First-principles data

Compound  Functional  Remark  Electronic contribution to the dielectric constant  Static dielectric constant ε0
a-AsS  r2SCAN+rVV10  a learned potential made the glass  7.00  9.39